Calculated properties

Cd2Sn3O8 (cadmium tin oxide) (space group P4_332)
functional: G0W0@r²SCAN
G₀W₀ valence-band complexity factor: 3.7
mh* (G0W0, lightest direction): 7.04 m₀
G₀W₀ quasiparticle hole mass in the direction of largest mass: 7.04 m₀
assured Fermi surface complexity factor for holes from G0W0: 3.0
assured hole density-of-states effective mass (G0W0): 13.15 m₀

Cs2KGaCl6 (cesium potassium gallium chloride) (space group Fm-3m)
functional: r²SCAN+rVV10
enthalpy of formation: -2.0 eV/atom